Measurements on GeF4 (phase not stated) find a density of 3.148 g/cm³ (78 K). We ran r2SCAN+rVV10 on tetrafluorogermane (I4₁/amd) and found that its calculated density is 3.25 g/cm3 and its cohesive energy per atom is 4.02 eV atom⁻¹. We ran r2SCAN+rVV10 on BaIr2B2 (I4/mmm) and found that its calculated density is 10.29 g/cm3, its E_compound − E_competing phases is 16 meV atom⁻¹, its cohesive energy per atom is 6.54 eV atom⁻¹ and its electronic density of states at the Fermi level N(EF) is 0.226 per eV per atom. When Mg₃Ir(CN)₃ (P6₃/m) is calculated with DFT-LDA, the calculated density is 4.57 g/cm3. When LiBTe₂ (I-42d) is calculated with r²SCAN, the calculated density is 4.81 g/cm3 and the cohesive energy per atom is 3.35 eV atom⁻¹. We ran r²SCAN on TmMg₈ (P-31m) and found that its calculated density is 2.86 g/cm3, its E_compound − E_competing phases is 38 meV atom⁻¹ and its electronic density of states at the Fermi level N(EF) is 0.53 per eV per atom. When KMnCrS₄ (P2₁/m) is calculated with GGA-PBE, the calculated density is 2.92 g/cm3, the E_compound − E_competing phases is -49 meV atom⁻¹ and the cohesive energy per atom is 3.88 eV atom⁻¹. We ran r²SCAN on Ca2InAl3P4 (P3m1) and found that its calculated density is 3.00 g/cm3, its E_compound − E_competing phases is 71 meV atom⁻¹ and its cohesive energy per atom is 3.94 eV atom⁻¹. When BaFeCl5 (C2/c) is calculated with r²SCAN, the calculated density is 3.42 g/cm3, the E_compound − E_competing phases is 72 meV atom⁻¹ and the cohesive energy per atom is 3.71 eV atom⁻¹. When HfTa₂B₆ (P6₃/mmc) is calculated with r²SCAN, the calculated density is 11.97 g/cm3, the E_compound − E_competing phases is 36 meV atom⁻¹, the cohesive energy per atom is 7.42 eV atom⁻¹ and the electronic density of states at the Fermi level N(EF) is 0.25 per eV per atom. When Y2ZnS4 (Fd-3m) is calculated with r²SCAN, the calculated density is 3.73 g/cm3, the E_compound − E_competing phases is 59 meV atom⁻¹ and the cohesive energy per atom is 5.02 eV atom⁻¹. When CsSrH₃ (Pm-3m) is calculated with r²SCAN, the calculated density is 3.23 g/cm3, the E_compound − E_competing phases is 23 meV atom⁻¹ and the cohesive energy per atom is 2.38 eV atom⁻¹. We ran r²SCAN on Ce₂ScB₆C₃ (P6/mmm) and found that its calculated density is 5.35 g/cm3, its E_compound − E_competing phases is -17 meV atom⁻¹, its cohesive energy per atom is 6.65 eV atom⁻¹ and its electronic density of states at the Fermi level N(EF) is 0.42 per eV per atom. We ran r²SCAN on NbRuPt₄Si (P4/mmm) and found that its calculated density is 15.56 g/cm3, its E_compound − E_competing phases is -25 meV atom⁻¹, its cohesive energy per atom is 6.43 eV atom⁻¹ and its electronic density of states at the Fermi level N(EF) is 0.51 per eV per atom. We ran r²SCAN on Th₂Si(P₂O₇)₃ (P2₁/m) (non-spin-polarized) and found that its calculated density is 3.89 g/cm3 and its cohesive energy per atom is 6.02 eV atom⁻¹. We ran r2SCAN+rVV10 on Cs₃Au₅Te₄ (C2/m) and found that its calculated density is 6.78 g/cm3 and its cohesive energy per atom is 3.17 eV atom⁻¹. When Ti₃TaC₄ (I4/mmm) is calculated with r²SCAN, the calculated density is 7.44 g/cm3, the E_compound − E_competing phases is -2 meV atom⁻¹, the cohesive energy per atom is 7.53 eV atom⁻¹ and the electronic density of states at the Fermi level N(EF) is 0.23 per eV per atom. When La₃CuO₆ (C2/m) (non-spin-polarized) is calculated with r2SCAN+U, the calculated density is 5.93 g/cm3. We ran r2SCAN+rVV10 on CaCuP (P6₃/mmc) and found that its calculated density is 4.11 g/cm3, its E_compound − E_competing phases is -125 meV atom⁻¹, its cohesive energy per atom is 4.30 eV atom⁻¹ and its electronic density of states at the Fermi level N(EF) is 0.04 per eV per atom. We ran r²SCAN on HoMgO₃ (Pnma) and found that its calculated density is 6.88 g/cm3 and its E_compound − E_competing phases is 234 meV atom⁻¹. We ran r²SCAN on Ti₂Nb₃S₂ (I4/mmm) and found that its calculated density is 6.03 g/cm3, its E_compound − E_competing phases is 66 meV atom⁻¹, its cohesive energy per atom is 5.82 eV atom⁻¹ and its electronic density of states at the Fermi level N(EF) is 0.62 per eV per atom. When alpha-zirconium(II) iodide is calculated with vdW-DF3-opt2, the calculated density is 6.07 g/cm3 and the E_compound − E_competing phases is -70 meV atom⁻¹. We ran r²SCAN on La₂MgBi₄ (P-4m2) and found that its calculated density is 8.14 g/cm3, its E_compound − E_competing phases is 26 meV atom⁻¹, its cohesive energy per atom is 3.47 eV atom⁻¹ and its electronic density of states at the Fermi level N(EF) is 0.29 per eV per atom. We ran r²SCAN on KYP₂S₆ (P2₁) and found that its calculated density is 2.64 g/cm3, its E_compound − E_competing phases is -11 meV atom⁻¹ and its cohesive energy per atom is 4.08 eV atom⁻¹. We ran r²SCAN on Y2ScZrSb2 (P-4m2) and found that its calculated density is 6.02 g/cm3 and its cohesive energy per atom is 4.82 eV atom⁻¹. When Co₂TaWO₈ (P2) is calculated with r2SCAN+U, the calculated density is 7.76 g/cm3 and the E_compound − E_competing phases is 43 meV atom⁻¹. When ScAg₃ (Pm-3m) (non-spin-polarized) is calculated with r²SCAN, the calculated density is 8.24 g/cm3, the cohesive energy per atom is 3.22 eV atom⁻¹ and the electronic density of states at the Fermi level N(EF) is 0.68 per eV per atom. When CsMnH3 (P63/mmc) is calculated with r2SCAN+rVV10, the calculated density is 4.09 g/cm3 and the cohesive energy per atom is 2.42 eV atom⁻¹. When Ac₂Th₅Ni₁₂ (P6/mmm) is calculated with r2SCAN+rVV10, the calculated density is 10.08 g/cm3, the cohesive energy per atom is 5.49 eV atom⁻¹ and the electronic density of states at the Fermi level N(EF) is 0.975 per eV per atom. We ran r²SCAN on Ag₂BiSe₂ (P-3m1) and found that its calculated density is 7.91 g/cm3, its E_compound − E_competing phases is 159 meV atom⁻¹, its cohesive energy per atom is 2.71 eV atom⁻¹ and its electronic density of states at the Fermi level N(EF) is 0.35 per eV per atom. Experimentally, Co2Al5 (P63/mmc) has a density of 4.329 g/cm³ (X-ray). When Co₂Al₅ (P6₃/mmc) is calculated with r²SCAN, the calculated density is 4.45 g/cm3, the cohesive energy per atom is 4.32 eV atom⁻¹ and the electronic density of states at the Fermi level N(EF) is 0.122 per eV per atom. We ran r²SCAN on K2SeF6 (P-3m1) and found that its calculated density is 3.35 g/cm3, its E_compound − E_competing phases is 12 meV atom⁻¹ and its cohesive energy per atom is 3.44 eV atom⁻¹. When CsInF3 (Fm-3m) is calculated with r²SCAN, the calculated density is 4.88 g/cm3 and the cohesive energy per atom is 3.87 eV atom⁻¹.